Simulation summary

r²SCAN with HSE06 band edges run on Li4SeO5 (C2/c), F replacing O, site 8f at 0.18 0.33 0.66 finished: FWHM at 300 K of the luminescence from hole capture by a centre of charge 0 = 0.88 eV
r²SCAN with HSE06 band edges run on strontium scandate (Pnma), Mg replacing Sc, site 4c at 0.07 0.25 0.39 finished: PL FWHM (300 K, electron capture, initial charge 0) = 0.70 eV
r²SCAN with HSE06 band edges run on chernovite (yttrium orthoarsenate), antisite As on the Y sublattice (remark: further charges may be stable) finished: PL FWHM (300 K, electron capture, initial charge +1) = 0.58 eV
r²SCAN with HSE06 band edges run on SrZnSn(PO4)2 (P-1), F replacing O, site 2i at 0.17 0.49 0.39 finished: FWHM at 300 K of the luminescence from hole capture by a centre of charge 0 = 0.70 eV
r²SCAN+rVV10 with HSE06 band edges run on KNaTe (Pnma), Nd on Na's site (remark: further charges may be stable) finished: FWHM at 300 K of the luminescence from hole capture by a centre of charge +1 = 0.36 eV
DD-RSH-CAM run on InAl7N8 (Cm), N vacancy, site 4b at 0.03 0.27 0.19 (remark: further charges may be stable) finished: PL FWHM (300 K, electron capture, initial charge +2) = 0.60 eV
r²SCAN with HSE06 band edges run on Ba2SrO3 (Immm), N on O's site, site 2d at 0.5 0 0.5 finished: FWHM at 300 K of the luminescence from hole capture by a centre of charge -1 = 0.51 eV
r²SCAN with HSE06 band edges run on K6Si2O7 (P21/c), B on Si's site finished: PL FWHM (300 K, electron capture, initial charge 0) = 0.81 eV
r²SCAN with HSE06 band edges run on Be2SeS (I-42d), Se vacancy (remark: further charges may be stable) finished: FWHM at 300 K of the luminescence from hole capture by a centre of charge +1 = 0.56 eV
r²SCAN with HSE06 band edges run on Zn2AlO2N (Cmc21), O vacancy (remark: further charges may be stable) finished: PL FWHM (300 K, electron capture, initial charge +2) = 0.56 eV
r²SCAN+rVV10 with HSE06 band edges run on Bi3B5O12 (Pnma), Pb replacing Bi, site 4c at 0.04 0.25 0.19 (remark: further charges may be stable) finished: PL FWHM (300 K, electron capture, initial charge 0) = 0.80 eV
r²SCAN with HSE06 band edges run on MgZn2S3 (Imm2), Zn vacancy (remark: further charges may be stable) finished: PL FWHM (300 K, electron capture, initial charge -1) = 0.42 eV
r²SCAN with HSE06 band edges run on SrCu2O4 (I41/a), O vacancy (remark: further charges may be stable) finished: FWHM at 300 K of the luminescence from hole capture by a centre of charge 0 = 0.30 eV
hybrid DFT (HSE06) run on 2H-moly disulfide (P63/mmc), Cr replacing Mo finished: PL FWHM (300 K, electron capture, initial charge 0) = 0.22 eV
r²SCAN+rVV10 with HSE06 band edges run on La3CuSnSe7 (P63), La vacancy finished: PL FWHM (300 K, electron capture, initial charge -2) = 0.28 eV
r²SCAN+rVV10 with HSE06 band edges run on Ba2GeAs2 (P21/c), O replacing As, site 4e at 0.24 0.6 0.66 finished: FWHM at 300 K of the luminescence from hole capture by a centre of charge 0 = 0.27 eV
r²SCAN+rVV10 with HSE06 band edges run on Mg2ZnTe3 (Cc), antisite Zn on the Te sublattice, site 4a at 0.38 0.08 0.14 finished: PL FWHM (300 K, electron capture, initial charge +1) = 0.46 eV
r²SCAN with HSE06 band edges run on MgAl2SiN4 (I-42m), Be replacing Al (remark: further charges may be stable) finished: PL FWHM (300 K, electron capture, initial charge 0) = 0.61 eV
r²SCAN with HSE06 band edges run on InAlP2 (P-4m2), O replacing P (remark: further charges may be stable) finished: FWHM at 300 K of the luminescence from hole capture by a centre of charge 0 = 0.44 eV
r²SCAN with HSE06 band edges run on BaNiO2 (Cmcm), O self-interstitial finished: FWHM at 300 K of the luminescence from hole capture by a centre of charge -2 = 0.41 eV
r²SCAN with HSE06 band edges run on Lu2WO6 (P212121), F replacing O, site 4a at 0.09 0.84 0.03 (remark: further charges may be stable) finished: FWHM at 300 K of the luminescence from hole capture by a centre of charge 0 = 0.68 eV
hybrid DFT (HSE06) run on InAl3As4 (P-43m), vanadium replacing In finished: FWHM at 300 K of the luminescence from hole capture by a centre of charge -1 = 0.24 eV
r²SCAN with HSE06 band edges run on BaRh2Ge4S6 (Pbca), Ge vacancy, site 8c at 0.08 0.62 0.92 (remark: further charges may be stable) finished: FWHM at 300 K of the luminescence from hole capture by a centre of charge -2 = 0.24 eV
r²SCAN with HSE06 band edges run on scandium orthoaluminate perovskite, Al vacancy finished: PL FWHM (300 K, electron capture, initial charge -2) = 0.68 eV